{"compound": "alpha-stannous oxide", "method": "PBE+D3(BJ)", "conventional cell volume (Z = 2) [Å³]": 70.09}
{"compound": "Zr2TaIn", "space_group": "No. 123", "method": "r2SCAN", "unit cell volume [Å³]": 85.31, "number of atoms in the cell": 4}
{"compound": "SrCo7B16O32", "space_group": "No. 5", "method": "r²SCAN+U", "conventional cell volume (Z = 2) [Å³]": 922.9}
{"compound": "CaLaCu", "space_group": "No. 63", "method": "HSE06", "unit cell volume [Å³]": 379.3, "number of atoms in the cell": 12}
{"compound": "C40 niobium disilicide", "space_group": "No. 181", "method": "WC", "unit cell volume (Z = 3) [Å³]": 130.2}
{"compound": "SrCoPdO6", "space_group": "P-31c", "method": "r2SCAN", "volume of the unit cell [Å³]": 235.0, "number of formula units Z": 2, "volume per atom [Å³]": 13.05}
{"compound": "Pt2BiSn", "space_group": "No. 187", "method": "PBE", "unit cell volume (4 atoms) [Å³]": 89.11}
{"compound": "wurtzite aluminium nitride", "space_group": "No. 186", "method": "r²SCAN+D3(BJ)", "conventional cell volume [Å³]": 41.44, "number of atoms in the cell": 4, "volume per atom [Å³]": 10.36}
{"compound": "B2 VRu", "space_group": "Pm-3m", "method": "LDA", "unit cell volume [Å³]": 25.64, "number of formula units Z": 1, "volume per atom [Å³]": 12.82}
{"compound": "Ti3NbCu2Al6", "space_group": "No. 160", "method": "PBEsol", "unit cell volume (hexagonal axes) [Å³]": 535.4, "number of formula units Z": 3, "volume per atom [Å³]": 14.87}
{"compound": "Na2PuF8", "space_group": "I4/mmm", "method": "r2SCAN", "unit-cell volume (22 atoms) [Å³]": 313.9}
{"compound": "TiCuAl2", "space_group": "No. 123", "method": "TPSS", "unit cell volume [Å³]": 57.68, "number of formula units Z": 1, "volume per atom [Å³]": 14.42}
{"compound": "Ba2PbHfO6", "space_group": "No. 225", "method": "PBEsol", "unit cell volume [Å³]": 595.6, "number of formula units Z": 4}
{"compound": "RbOH (rubidium hydroxide)", "space_group": "No. 36", "method": "r2SCAN", "volume of the unit cell [Å³]": 188.3, "number of atoms in the cell": 12, "volume per atom [Å³]": 15.69}
{"compound": "Ca2YAu3", "space_group": "No. 63", "method": "r²SCAN+rVV10", "unit cell volume (24 atoms) [Å³]": 582.5, "volume per atom [Å³]": 24.27}
{"compound": "Mn4Au3AgO12", "space_group": "No. 204", "method": "PBE+U", "conventional cell volume (Z = 2) [Å³]": 446.8}
{"compound": "InTaCl8", "space_group": "No. 3", "method": "PET-OMAD-S+D3(BJ) (machine-learned potential)", "cell volume (Z = 1) [Å³]": 252.3}
{"compound": "Ge8SiC", "space_group": "No. 44", "method": "PET-OMat-S (machine-learned potential)", "unit cell volume (Z = 2) [Å³]": 415.9}
{"compound": "C28H34CoN4O12", "space_group": "P-1", "method": "r²SCAN+rVV10", "unit-cell volume [Å³]": 714.2, "number of formula units Z": 1}
{"compound": "Mg2HgZnTe4", "space_group": "No. 115", "method": "BEEF-vdW", "volume of the unit cell [Å³]": 276.1, "number of formula units Z": 1, "volume per atom [Å³]": 34.51}
{"compound": "CaZrGa2Pb2", "space_group": "Amm2", "method": "PET-OMat-S (machine-learned potential)", "conventional cell volume (Z = 2) [Å³]": 302.8}
{"compound": "Sr2BrCl3", "space_group": "No. 115", "method": "PBEsol", "volume of the conventional unit cell [Å³]": 173.0, "number of formula units Z": 1}
{"compound": "ordered MgSe0.75S1.25", "space_group": "No. 1", "method": "LDA", "cell volume (12 atoms) [Å³]": 249.2}
{"compound": "cubic silicon diphosphate", "space_group": "No. 205", "method": "r²SCAN+rVV10", "unit cell volume (Z = 4) [Å³]": 445.6}